At the r2SCAN level, TaMoCo8Al2 (P3m1) (remark: doubtful) shows an E_form of -0.12 eV per atom. At the r2SCAN+U level, Tm2V2O7 (Fd-3m) shows an E_form of -3.26 eV per atom. According to r2SCAN, Ta2Cu (I4/mcm) has an E_form of 0.03 eV per atom. At the r2SCAN level, Zr4NiSi (I422) shows an E_form of -0.52 eV per atom. At the r2SCAN level, CaAlSi2 (Pnma) shows an E_form of -0.26 eV per atom. According to r2SCAN, K2LiGaF6 (Fm-3m) has an E_form of -3.12 eV per atom. At the r2SCAN+rVV10 level, RaTe3 (P-421m) shows an E_form of -1.05 eV per atom. According to PBEsol, alpha-NiS (P6_3/mmc) has an E_form of -0.38 eV per atom. Experimentally, it has a formation enthalpy of -92.8 kJ/mol (NiAs type, 298 K). At the r2SCAN level, a configurationally random alloy of Nb3Sn0.75Rh0.25 (Pm-3n) shows an E_form of -0.24 eV per atom. According to LDA, HfCu4Pt (F-43m) (remark: doubtful: it includes the strain energy of another functional's geometry) has an E_form of -0.42 eV per atom. At the PBEsol level, HfZrC2 (P-6m2) shows an E_form of -0.89 eV per atom. According to r2SCAN, BaMn2Sb2 (I4/mmm) has an E_form of -0.75 eV per atom. According to HSE06, SbNbO4 (C2/c) has an E_form of -2.11 eV per atom. According to r2SCAN, ordered In0.5Ga1.5O3 (P-1) has an E_form of -2.02 eV per atom. According to r2SCAN, a configurationally random alloy of Ba3VPO8 (R-3m) has an E_form of -3.15 eV per atom. According to r2SCAN, a random alloy of Zr3Nb3Ni16Ge7 (Fm-3m) has an E_form of -0.49 eV per atom. At the r2SCAN level, FeSi2 (P4/mmm) shows an E_form of -0.22 eV per atom. Measurements on FeSi2 (P4/mmm) find a formation enthalpy of -0.269 eV/atom (tetragonal). According to r2SCAN+rVV10, Ba2ZrTe4 (P2_1/m) has an E_form of -1.57 eV per atom. At the r2SCAN level, Fe (R-3m) shows an E_form of 0.14 eV per atom. According to r2SCAN, AgCuHgGeSe4 (Aem2) has an E_form of -0.23 eV per atom. According to r2SCAN, BaLa2SnO6 (R3) has an E_form of -2.94 eV per atom. According to r2SCAN, SrBe2N2 (I4/mcm) has an E_form of -1.22 eV per atom. According to r2SCAN+rVV10, Ba2GaAsN (P2_1/m) has an E_form of -0.94 eV per atom. At the BLYP level, monoclinic B2S3 (P2_1/c) (remark: it relaxed far from the starting structure) shows an E_form of -0.54 eV per atom. Measurements on it find a formation enthalpy of -252.3 kJ/mol, or -0.523 eV/atom (monoclinic, 298 K).